Simulation summary

GGA-PBE gives orthorhombic In₄Au in Ccce, orthorhombic a volume of the conventional unit cell (Z = 4) of 514.6 Å³.
N12 gives orthorhombic Au₂Ru₂MoTa in Amm2, orthorhombic a volume of the conventional unit cell of 191.0 Å³ and a number of atoms in the cell of 12.
r2SCAN+rVV10 predicts that Y8CN3 in R-3m has a conventional cell volume (hexagonal axes, 36 atoms) of 770.0 Å³.
HSE predicts that tetragonal AlAuTe₂ in I-42d, tetragonal has a cell volume V (16 atoms) of 477.9 Å³ and a volume per atom of 29.87 Å³.
HSE gives monoclinic WCaSr₂O₆ in C2/m, monoclinic a cell volume of 277.4 Å³, a number of formula units Z of 2 and a volume per atom of 13.87 Å³.
r²SCAN predicts that monoclinic Cu₅Ir₂ in C2/m, monoclinic has a unit cell volume of 173.8 Å³ and a number of atoms in the cell of 14.
GGA-PBE gives monoclinic Pb₇S₂Se₅ in C2/m, monoclinic a volume of the conventional unit cell of 832.3 Å³ and a number of atoms in the cell of 28.
MACE-MPA-0 (machine-learned potential) gives monoclinic Ru₃PtGeSi₃ in Pm, monoclinic a unit cell volume (8 atoms) of 115.4 Å³.
r²SCAN predicts that tetragonal Pt₆MgGe in P4/mmm, tetragonal has a cell volume V (Z = 1) of 121.0 Å³ and a volume per atom of 15.13 Å³.
GGA-PBEsol gives Pt3Ag3SnSb in Pmm2 a unit-cell volume of 139.5 Å³, a number of atoms in the cell of 8 and a volume per atom of 17.44 Å³.
r²SCAN predicts that BaW30Al4Ge2B32 in Cmmm has a conventional cell volume (Z = 2) of 1557 Å³ and a volume per atom of 11.28 Å³.
r2SCAN+rVV10 predicts that orthorhombic ScLuO₃ in Pnma, orthorhombic has a cell volume (Z = 4) of 235.9 Å³.
SevenNet-0 (machine-learned potential) gives Ta10IrPd in P-1 a cell volume of 212.8 Å³ and a number of formula units Z of 1.
GGA-PBEsol gives InAl2NAs2 in P3m1 a conventional cell volume (Z = 1) of 120.6 Å³.
r2SCAN+rVV10 predicts that monoclinic Cs₂GeTe₃ in C2/m, monoclinic has a unit-cell volume of 1109 Å³ and a number of formula units Z of 4.
GGA-PBEsol gives tetragonal WGeSi in I4mm, tetragonal a volume of the conventional unit cell of 84.85 Å³ and a number of atoms in the cell of 6.